Calculated properties

At the r²SCAN level, Ge1 Si3 Sn4 in P3m1 shows a cell volume of 219.3 Å³, a number of atoms in the cell of 8 and a volume per atom of 27.41 Å³. At the PBEsol level, MoIr in R-3m shows a volume of the conventional unit cell (hexagonal axes) of 87.56 Å³ and a number of formula units Z of 3. According to PBEsol, Pd1 Pt4 Te1 in Cm has a cell volume (12 atoms) of 193.9 Å³ and a volume per atom of 16.16 Å³. According to PBEsol, BaRuNi3O8 in R-3m (remark: doubtful) has a unit cell volume (hexagonal axes) of 535.7 Å³ and a number of atoms in the cell of 39. At the HSE06 level, Al2 In1 P2 Sb1 in Cm shows a cell volume V (Z = 4) of 596.1 Å³. According to r²SCAN, Al1 Ba1 Sn3 in I4mm has a cell volume V (Z = 2) of 297.6 Å³. At the r²SCAN level, O43 W14 in P-1 shows a cell volume V (Z = 1) of 790.0 Å³. According to PBE, Ge3 Si2 Sn1 in I-4m2 has a unit cell volume (Z = 2) of 299.4 Å³. At the r²SCAN level, Al6 As1 N5 in R3 shows a cell volume V (hexagonal axes, 36 atoms) of 430.9 Å³. At the r²SCAN level, Ni1 Te2 Ti3 Zr3 in P-62m shows a cell volume of 173.2 Å³, a number of formula units Z of 1 and a volume per atom of 19.24 Å³. According to revTPSS, Ga1 Sc1 in Cmcm has a cell volume (Z = 4) of 156.3 Å³. According to rev-vdW-DF2, Nb1 S2 Se6 W3 in P3m1 has a cell volume (12 atoms) of 242.0 Å³. According to r²SCAN, tetragonal InTe in I4/mcm has a unit-cell volume of 533.1 Å³ and a number of formula units Z of 8. At the PBE level, As1 Ca2 F1 in R-3m shows a unit cell volume (hexagonal axes) of 271.5 Å³ and a number of atoms in the cell of 12. At the r2SCANh level, Ge1 Mg2 O4 in P4_122 shows a unit cell volume of 285.6 Å³ and a number of atoms in the cell of 28. At the PBE level, Ga1 In1 Se3 in C2/m shows a cell volume of 527.1 Å³ and a number of atoms in the cell of 20. According to PBE, wurtzite GaSb has a unit cell volume of 119.9 Å³, a number of formula units Z of 2 and a volume per atom of 29.97 Å³. According to LDA, Mn1 Mo1 N2 in P6_3/mmc has a cell volume V (8 atoms) of 70.40 Å³ and a volume per atom of 8.800 Å³. At the PBE level, AlGa3As2P2 in Cmm2 shows a volume of the conventional unit cell of 360.1 Å³ and a number of formula units Z of 2. According to LDA, Ni2BiPTe2 in Pm has a unit-cell volume (6 atoms) of 122.3 Å³. According to LDA, Bi1 O3 Ru1 in R3c has a conventional cell volume (hexagonal axes) of 348.9 Å³, a number of atoms in the cell of 30 and a volume per atom of 11.63 Å³. At the r²SCAN level, YAgTeS in Cmm2 shows a unit cell volume of 407.0 Å³ and a number of formula units Z of 4. At the r²SCAN level, Ba1 Ca2 O1 Sb2 Sr1 in I4mm shows a conventional cell volume (14 atoms) of 411.0 Å³. At the LDA level, Hf1 O6 Ti1 Zr1 in P3m1 shows a volume of the conventional unit cell (9 atoms) of 89.56 Å³ and a volume per atom of 9.951 Å³.